Computed values

Q: What does DFT (r2SCAN) give for V3W13 [Amm2]?
A: The permittivity at 633 nm (ε1) is -1.2 and the permittivity at 633 nm (ε2) is 24.

Q: What does DFT (r2SCAN) give for Ti4Ni15Pd [P4/mmm]?
A: The nearest neighbours (Ti–Ni) is 2.48 Å and the nearest neighbours (Ni–Pd) is 2.53 Å.

Task: estimate the r2SCAN shifted to the HSE06 gap result for Ba2CmRuO6 [Fm-3m].
Answer: refractive index at long wavelengths 2.58, electronic permittivity 6.66, refractive index at 589 nm 2.45, onset of direct absorption at 1 per μm 1.65 eV, calculated onset above band gap 0.16 eV and onset of direct absorption at 10 per μm 1.70 eV

Q: What does DFT (r2SCAN) give for Mg6Pb2Ge [Immm]?
A: The electrons per atom (filled shells, Pb 6s) is 1.8, the band centre from the valence band top (filled shells, Pb 6s) is -9.36 eV, the electrons per atom (filled shells, Pb 6p) is 4.7, the band centre from the valence band top (filled shells, Pb 6p) is -2.43 eV, the electrons per atom (filled shells, Ge 4s) is 1.7 and the band centre from the valence band top (filled shells, Ge 4s) is -8.89 eV.